{"compound": "ZrNb2Ti3Ge2Si", "space_group": "Amm2", "method": "rSCAN", "cell volume V [Å³]": 300.4, "number of formula units Z": 2}